Simulation summary

DFT-r2SCAN predicts that Cr1 K1 Na1 O4 (space group No. 147) has a net moment of 0.00 μB/formula unit.
r2SCAN+U predicts that K1 Mn2 O3 (space group No. 71) (remark: the magnetic order is undecided) has a net moment of 0.00 μB/formula unit.
r2SCAN+U+rVV10 gives CsTiBr3 (space group C2/m) a net moment of 0.00 μB/formula unit.
DFT-r2SCAN predicts that Mo1 Nb6 V1 (space group No. 139) has a net moment of 1.72 μB/formula unit.
PBEsol+SOC predicts that Co5 Si6 (space group No. 71) (remark: another spin order may be lower) has a net moment of 2.10 μB/formula unit.
DFT-r2SCAN predicts that B2 C1 Er1 Fe2 (space group No. 139) (remark: 4f moments left out) has a net moment of 0.00 μB/formula unit.
DFT (LDA) gives FeB (space group Cmcm) a net moment of 1.06 μB/formula unit.
DFT-r2SCAN predicts that K1 Li1 O5 Si2 (space group No. 4) has a net moment of 0.00 μB/formula unit.
DFT-r2SCAN gives Ca1 Ge1 Lu2 Rh2 Si2 (space group No. 63) a net moment of 0.00 μB/formula unit.
r2SCAN+rVV10 gives Cl6 Tc1 Tl2 (space group No. 225) a net moment of 0.00 μB/formula unit.
DFT-r2SCAN gives Sc3Co7Zn2 (space group R-3m) a net moment of 8.97 μB/formula unit.
DFT-r2SCAN gives Fe4 Ni1 Pt4 (space group No. 139) a net moment of 14.92 μB/formula unit.
r2SCAN+D4 predicts that TiTaSb3S4 (space group P1) (remark: the magnetic order is undecided) has a net moment of 0.50 μB/formula unit.
r2SCAN+D3(BJ)+SOC gives S2 Se2 Ti1 V1 (space group No. 164) (remark: another spin order may be lower) a net moment of 1.03 μB/formula unit.
SOGGA predicts that Mn2FeCoAl8 (space group I4/mmm) (remark: another spin order may be lower) has a net moment of 2.61 μB/formula unit.
DFT-r2SCAN gives Ge1 Li1 Na1 O3 (space group No. 12) a net moment of 0.00 μB/formula unit.